{"compound": "hexagonal VAlCe3S7", "space_group": "P6_3", "method": "r2SCAN shifted to the HSE06 gap", "theoretical onset energy in excess of the band gap Eg [eV]": 0.01, "direct absorption onset at α = 10 μm⁻¹ [eV]": 2.97, "589 nm absorption coefficient due to k-conserving transitions [per μm]": 0.00, "ideal PCE at 0.5 μm absorber thickness (direct transitions only) [%]": 11.4}
{"compound": "monoclinic Cd2Rb2Se2S", "space_group": "C2/m", "method": "r2SCAN+rVV10 shifted to the HSE06 gap", "theoretical onset energy in excess of the band gap Eg [eV]": 0.12, "direct absorption onset at α = 10 μm⁻¹ [eV]": 3.24, "589 nm absorption coefficient due to k-conserving transitions [per μm]": 0.00, "ideal PCE at 0.5 μm absorber thickness (direct transitions only) [%]": 14.0}
{"compound": "triclinic MoCs2I4Cl2", "space_group": "P-1", "method": "r2SCAN+U+rVV10 shifted to the HSE06 gap", "theoretical onset energy in excess of the band gap Eg [eV]": 0.09, "589 nm absorption coefficient due to k-conserving transitions [per μm]": 2.3, "ideal PCE at 0.5 μm absorber thickness (direct transitions only) [%]": 5.9}
{"compound": "K2LiScP2", "space_group": "Ibam", "method": "r2SCAN+rVV10 shifted to the HSE06 gap", "theoretical onset energy in excess of the band gap Eg [eV]": 0.47, "direct absorption onset at α = 10 μm⁻¹ [eV]": 2.89, "589 nm absorption coefficient due to k-conserving transitions [per μm]": 0.32, "ideal PCE at 0.5 μm absorber thickness (direct transitions only) [%]": 13.1}
{"compound": "Mn7F16", "space_group": "R-3", "method": "r2SCAN+U shifted to the HSE06 gap", "theoretical onset energy in excess of the band gap Eg [eV]": 0.00, "direct absorption onset at α = 10 μm⁻¹ [eV]": 1.95, "ideal PCE at 0.5 μm absorber thickness (direct transitions only) [%]": 24.1}
{"compound": "monoclinic Ti2HgI6", "space_group": "C2/m", "method": "r2SCAN+U+rVV10 shifted to the HSE06 gap", "theoretical onset energy in excess of the band gap Eg [eV]": 0.46, "direct absorption onset at α = 10 μm⁻¹ [eV]": 2.60, "589 nm absorption coefficient due to k-conserving transitions [per μm]": 8.7, "ideal PCE at 0.5 μm absorber thickness (direct transitions only) [%]": 19.8}
{"compound": "Tl2Pd3PtS6", "space_group": "P-3m1", "method": "r2SCAN shifted to the HSE06 gap", "theoretical onset energy in excess of the band gap Eg [eV]": 0.44, "direct absorption onset at α = 10 μm⁻¹ [eV]": 2.07, "589 nm absorption coefficient due to k-conserving transitions [per μm]": 12, "ideal PCE at 0.5 μm absorber thickness (direct transitions only) [%]": 18.2}
{"compound": "triclinic C26H22Bi2Br6S4", "space_group": "P-1", "method": "r2SCAN shifted to the HSE06 gap + SOC", "theoretical onset energy in excess of the band gap Eg [eV]": 0.03, "direct absorption onset at α = 10 μm⁻¹ [eV]": 2.67, "589 nm absorption coefficient due to k-conserving transitions [per μm]": 0.00, "ideal PCE at 0.5 μm absorber thickness (direct transitions only) [%]": 17.6}
{"compound": "trigonal PuInNiO6", "space_group": "P-31c", "method": "r2SCAN+U shifted to the HSE06 gap", "theoretical onset energy in excess of the band gap Eg [eV]": 0.02, "direct absorption onset at α = 10 μm⁻¹ [eV]": 2.69, "589 nm absorption coefficient due to k-conserving transitions [per μm]": 0.00, "ideal PCE at 0.5 μm absorber thickness (direct transitions only) [%]": 11.8}
{"compound": "monoclinic OsTl2I2Br4", "space_group": "C2/m", "method": "r2SCAN+rVV10 shifted to the HSE06 gap", "theoretical onset energy in excess of the band gap Eg [eV]": 0.33, "direct absorption onset at α = 10 μm⁻¹ [eV]": 1.67, "589 nm absorption coefficient due to k-conserving transitions [per μm]": 13, "ideal PCE at 0.5 μm absorber thickness (direct transitions only) [%]": 19.4}
{"compound": "Ba3SnP4", "space_group": "Pnma", "method": "r2SCAN+rVV10 shifted to the HSE06 gap", "theoretical onset energy in excess of the band gap Eg [eV]": 0.21, "direct absorption onset at α = 10 μm⁻¹ [eV]": 1.36, "589 nm absorption coefficient due to k-conserving transitions [per μm]": 22, "ideal PCE at 0.5 μm absorber thickness (direct transitions only) [%]": 26.3}
{"compound": "monoclinic HoSmLi2Te4", "space_group": "P2/m", "method": "r2SCAN+rVV10 shifted to the HSE06 gap", "remark": "4f levels left out", "theoretical onset energy in excess of the band gap Eg [eV]": 1.24, "direct absorption onset at α = 10 μm⁻¹ [eV]": 2.76, "589 nm absorption coefficient due to k-conserving transitions [per μm]": 0.12, "ideal PCE at 0.5 μm absorber thickness (direct transitions only) [%]": 7.2}